Calculations on Bi17W3O33 (P1) with r2SCAN+U yield a per-atom electron population of the occupied Bi(6s) states of 1.7, a band center ε_6s − E<sub>VBM</sub> of occupied Bi states of -9.75 eV, a per-atom electron population of the occupied Bi(6p) states of 1.4, a band center ε_6p − E<sub>VBM</sub> of occupied Bi states of -4.83 eV, a per-atom electron population of the occupied W(5d) states of 3.1 and a band center ε_5d − E<sub>VBM</sub> of occupied W states of -5.59 eV. With DFT (r2SCAN), we obtain for Al<sub>4</sub>NiThSi<sub>2</sub> (P4/mmm, No. 123) a per-atom electron population of the occupied Th(6d) states of 2.8, a band center ε_6d − E<sub>F</sub> of occupied Th states of -3.41 eV, a per-atom electron population of the occupied Th(5f) states of 0.7, a band center ε_5f − E<sub>F</sub> of occupied Th states of -1.60 eV, a per-atom electron population of the occupied Ni(3d) states of 8.9 and a band center ε_3d − E<sub>F</sub> of occupied Ni states of -3.00 eV. Calculations on Ga<sub>2</sub>Ni<sub>4</sub>Y<sub>2</sub>Sr (C2/m, No. 12) with DFT (r2SCAN) yield a per-atom electron population of the occupied Ga(4p) states of 2.8 and a band center ε_4p − E<sub>F</sub> of occupied Ga states of -2.69 eV. Calculations on La<sub>2</sub>GeB<sub>2</sub>O<sub>8</sub> (Pbcn, No. 60) with DFT (r2SCAN) yield a per-atom electron population of the occupied La(5d) states of 1.1, a band center ε_5d − E<sub>VBM</sub> of occupied La states of -2.48 eV, a per-atom electron population of the occupied La(4f) states of 0.2, a band center ε_4f − E<sub>VBM</sub> of occupied La states of -1.52 eV, a per-atom electron population of the occupied Ge(4s) states of 0.6 and a band center ε_4s − E<sub>VBM</sub> of occupied Ge states of -7.08 eV. With DFT (r2SCAN), we obtain for Ti2VSbN (Cmcm) a per-atom electron population of the occupied Ti(3d) states of 2.9, a band center ε_3d − E<sub>F</sub> of occupied Ti states of -2.28 eV, a per-atom electron population of the occupied V(3d) states of 3.8, a band center ε_3d − E<sub>F</sub> of occupied V states of -1.91 eV, a per-atom electron population of the occupied Sb(5s) states of 1.6 and a band center ε_5s − E<sub>F</sub> of occupied Sb states of -10.71 eV. Calculations on Na<sub>7</sub>O<sub>6</sub>P (Ibam, No. 72) with DFT (r2SCAN) yield a per-atom electron population of the occupied P(3p) states of 1.1, a band center ε_3p − E<sub>VBM</sub> of occupied P states of -6.76 eV, a per-atom electron population of the occupied O(2p) states of 5.2 and a band center ε_2p − E<sub>VBM</sub> of occupied O states of -3.01 eV. With DFT (r2SCAN), we obtain for Mg4IrPtSn2 (P-6m2) a per-atom electron population of the occupied Sn(5p) states of 3.5 and a band center ε_5p − E<sub>F</sub> of occupied Sn states of -3.44 eV. Calculations on Ni<sub>2</sub>LaSbAs (P4/nmm, No. 129) with DFT (r2SCAN) yield a per-atom electron population of the occupied Sb(5s) states of 1.5, a band center ε_5s − E<sub>F</sub> of occupied Sb states of -10.14 eV, a per-atom electron population of the occupied Sb(5p) states of 3.6, a band center ε_5p − E<sub>F</sub> of occupied Sb states of -3.64 eV, a per-atom electron population of the occupied As(4s) states of 1.6 and a band center ε_4s − E<sub>F</sub> of occupied As states of -11.51 eV. With DFT (r2SCAN), we obtain for BaPtAuAl5 (Imm2) a per-atom electron population of the occupied Ba(5p) states of 5.9, a band center ε_5p − E<sub>F</sub> of occupied Ba states of -13.47 eV, a per-atom electron population of the occupied Pt(5d) states of 9.1, a band center ε_5d − E<sub>F</sub> of occupied Pt states of -4.47 eV, a per-atom electron population of the occupied Au(5d) states of 9.5 and a band center ε_5d − E<sub>F</sub> of occupied Au states of -6.22 eV. With DFT (r2SCAN), we obtain for Li3SrP2 (C2/m) a per-atom electron population of the occupied P(3p) states of 4.7 and a band center ε_3p − E<sub>VBM</sub> of occupied P states of -2.23 eV. With DFT (r2SCAN), we obtain for InZn<sub>2</sub>AuSr (Imm2, No. 44) a per-atom electron population of the occupied In(5p) states of 3.1 and a band center ε_5p − E<sub>F</sub> of occupied In states of -2.66 eV. With r2SCAN+U, we obtain for Ni<sub>2</sub>MgO<sub>4</sub> (P-1, No. 2) a per-atom electron population of the occupied Ni(3d) states of 8.1, a band center ε_3d − E<sub>VBM</sub> of occupied Ni states of -3.36 eV, a per-atom electron population of the occupied O(2p) states of 5.0 and a band center ε_2p − E<sub>VBM</sub> of occupied O states of -3.40 eV. With r2SCAN+rVV10, we obtain for ThTl<sub>2</sub>As<sub>2</sub>O<sub>6</sub> (C2/m, No. 12) a per-atom electron population of the occupied Tl(6s) states of 1.9, a band center ε_6s − E<sub>VBM</sub> of occupied Tl states of -3.88 eV, a per-atom electron population of the occupied Tl(6p) states of 0.6, a band center ε_6p − E<sub>VBM</sub> of occupied Tl states of -3.01 eV, a per-atom electron population of the occupied Th(6d) states of 1.5 and a band center ε_6d − E<sub>VBM</sub> of occupied Th states of -4.31 eV. Calculations on C<sub>14</sub>H<sub>14</sub>N<sub>4</sub>O<sub>4</sub> (P-1, No. 2) with r2SCAN+rVV10 yield a per-atom electron population of the occupied N(2p) states of 3.3 and a band center ε_2p − E<sub>VBM</sub> of occupied N states of -4.11 eV. Calculations on Y2MgCo2 (Cmmm) with DFT (r2SCAN) yield a per-atom electron population of the occupied Y(4d) states of 2.3, a band center ε_4d − E<sub>F</sub> of occupied Y states of -1.70 eV, a per-atom electron population of the occupied Co(3d) states of 7.9 and a band center ε_3d − E<sub>F</sub> of occupied Co states of -2.15 eV. With DFT (r2SCAN), we obtain for ScY<sub>2</sub>Ge<sub>2</sub> (Immm, No. 71) a per-atom electron population of the occupied Y(4d) states of 2.1, a band center ε_4d − E<sub>F</sub> of occupied Y states of -1.93 eV, a per-atom electron population of the occupied Sc(3d) states of 1.8, a band center ε_3d − E<sub>F</sub> of occupied Sc states of -1.80 eV, a per-atom electron population of the occupied Ge(4s) states of 1.4 and a band center ε_4s − E<sub>F</sub> of occupied Ge states of -8.77 eV. Calculations on ZrPd6Sn (P4/mmm) with DFT (r2SCAN) yield a per-atom electron population of the occupied Zr(4d) states of 2.7, a band center ε_4d − E<sub>F</sub> of occupied Zr states of -3.37 eV, a per-atom electron population of the occupied Pd(4d) states of 9.3, a band center ε_4d − E<sub>F</sub> of occupied Pd states of -3.24 eV, a per-atom electron population of the occupied Sn(5s) states of 1.4 and a band center ε_5s − E<sub>F</sub> of occupied Sn states of -7.83 eV. With DFT (r2SCAN), we obtain for Ba2Ni5Sn4 (C2/m) a per-atom electron population of the occupied Sn(5p) states of 3.3 and a band center ε_5p − E<sub>F</sub> of occupied Sn states of -2.63 eV. Calculations on Ga<sub>3</sub>CuLa<sub>2</sub> (Fmmm, No. 69) with DFT (r2SCAN) yield a per-atom electron population of the occupied La(5d) states of 2.0, a band center ε_5d − E<sub>F</sub> of occupied La states of -1.85 eV, a per-atom electron population of the occupied La(4f) states of 0.1, a band center ε_4f − E<sub>F</sub> of occupied La states of -1.30 eV, a per-atom electron population of the occupied Cu(3d) states of 9.7 and a band center ε_3d − E<sub>F</sub> of occupied Cu states of -3.00 eV. With DFT (r2SCAN), we obtain for MoBi<sub>2</sub>O<sub>6</sub> (Cmce, No. 64) a per-atom electron population of the occupied Bi(6s) states of 1.8, a band center ε_6s − E<sub>VBM</sub> of occupied Bi states of -7.98 eV, a per-atom electron population of the occupied Bi(6p) states of 1.3, a band center ε_6p − E<sub>VBM</sub> of occupied Bi states of -3.32 eV, a per-atom electron population of the occupied Mo(4d) states of 3.3 and a band center ε_4d − E<sub>VBM</sub> of occupied Mo states of -4.37 eV. Calculations on PbTlRbF<sub>6</sub> (P312, No. 149) with DFT (r2SCAN) yield a per-atom electron population of the occupied Pb(6s) states of 1.9, a band center ε_6s − E<sub>VBM</sub> of occupied Pb states of -4.28 eV, a per-atom electron population of the occupied Pb(6p) states of 0.6, a band center ε_6p − E<sub>VBM</sub> of occupied Pb states of -2.99 eV, a per-atom electron population of the occupied F(2p) states of 5.6 and a band center ε_2p − E<sub>VBM</sub> of occupied F states of -2.34 eV. Calculations on PuC<sub>10</sub>O<sub>2</sub>N<sub>2</sub>H<sub>10</sub>Cl<sub>4</sub> (P-1, No. 2) with r2SCAN+rVV10 yield a per-atom electron population of the occupied N(2p) states of 3.4, a band center ε_2p − E<sub>VBM</sub> of occupied N states of -7.01 eV, a per-atom electron population of the occupied H(1s) states of 0.6, a band center ε_1s − E<sub>VBM</sub> of occupied H states of -6.40 eV, a per-atom electron population of the occupied Pu(6d) states of 1.6 and a band center ε_6d − E<sub>VBM</sub> of occupied Pu states of -3.08 eV. Calculations on Cr<sub>2</sub>PtMnO<sub>8</sub> (Cmmm, No. 65) with r2SCAN+U yield a per-atom electron population of the occupied Mn(3d) states of 4.8, a band center ε_3d − E<sub>F</sub> of occupied Mn states of -4.66 eV, a per-atom electron population of the occupied Pt(5d) states of 7.4, a band center ε_5d − E<sub>F</sub> of occupied Pt states of -4.69 eV, a per-atom electron population of the occupied Cr(3d) states of 4.0 and a band center ε_3d − E<sub>F</sub> of occupied Cr states of -3.19 eV. With r2SCAN+rVV10, we obtain for C15H14Br2O4 (P-1) a per-atom electron population of the occupied Br(4p) states of 5.0 and a band center ε_4p − E<sub>VBM</sub> of occupied Br states of -2.56 eV. Calculations on CdHgAgY (F-43m, No. 216) with DFT (r2SCAN) yield a per-atom electron population of the occupied Cd(4d) states of 10 and a band center ε_4d − E<sub>F</sub> of occupied Cd states of -9.09 eV. With DFT (r2SCAN), we obtain for In<sub>6</sub>Co<sub>4</sub>Sr (Fmm2, No. 42) a per-atom electron population of the occupied Co(3d) states of 7.8, a band center ε_3d − E<sub>F</sub> of occupied Co states of -2.38 eV, a per-atom electron population of the occupied In(5s) states of 1.3, a band center ε_5s − E<sub>F</sub> of occupied In states of -5.45 eV, a per-atom electron population of the occupied In(5p) states of 2.2 and a band center ε_5p − E<sub>F</sub> of occupied In states of -2.95 eV. Calculations on AuZrSc<sub>2</sub>N (P4/mmm, No. 123) with DFT (r2SCAN) yield a per-atom electron population of the occupied N(2p) states of 4.2 and a band center ε_2p − E<sub>F</sub> of occupied N states of -4.49 eV. Calculations on C<sub>38</sub>H<sub>12</sub>F<sub>10</sub>N<sub>4</sub> (P-1, No. 2) with r2SCAN+rVV10 yield a per-atom electron population of the occupied C(2p) states of 2.5, a band center ε_2p − E<sub>VBM</sub> of occupied C states of -5.84 eV, a per-atom electron population of the occupied H(1s) states of 0.7, a band center ε_1s − E<sub>VBM</sub> of occupied H states of -6.62 eV, a per-atom electron population of the occupied N(2p) states of 3.3 and a band center ε_2p − E<sub>VBM</sub> of occupied N states of -5.15 eV. With DFT (r2SCAN), we obtain for ZnPt<sub>5</sub>Mg<sub>6</sub> (P2/m, No. 10) a per-atom electron population of the occupied Pt(5d) states of 9.4, a band center ε_5d − E<sub>F</sub> of occupied Pt states of -3.44 eV, a per-atom electron population of the occupied Zn(3d) states of 10 and a band center ε_3d − E<sub>F</sub> of occupied Zn states of -7.76 eV. With DFT (r2SCAN), we obtain for Ho3Ag3Ga8 (Immm) a per-atom electron population of the occupied Ho(5d) states of 2.2, a band center ε_5d − E<sub>F</sub> of occupied Ho states of -2.91 eV, a per-atom electron population of the occupied Ag(4d) states of 9.7, a band center ε_4d − E<sub>F</sub> of occupied Ag states of -5.70 eV, a per-atom electron population of the occupied Ga(4s) states of 1.0 and a band center ε_4s − E<sub>F</sub> of occupied Ga states of -7.36 eV. With r2SCAN+U, we obtain for CaFe2(SeO3)4 (P1) a per-atom electron population of the occupied Fe(3d) states of 5.6, a band center ε_3d − E<sub>VBM</sub> of occupied Fe states of -5.94 eV, a per-atom electron population of the occupied Se(4p) states of 2.1, a band center ε_4p − E<sub>VBM</sub> of occupied Se states of -4.99 eV, a per-atom electron population of the occupied O(2p) states of 5.0 and a band center ε_2p − E<sub>VBM</sub> of occupied O states of -2.96 eV. With r2SCAN+U, we obtain for Co<sub>4</sub>MgO<sub>8</sub> (R3m, No. 160) a per-atom electron population of the occupied Co(3d) states of 7.0, a band center ε_3d − E<sub>VBM</sub> of occupied Co states of -3.20 eV, a per-atom electron population of the occupied O(2p) states of 5.0 and a band center ε_2p − E<sub>VBM</sub> of occupied O states of -3.17 eV.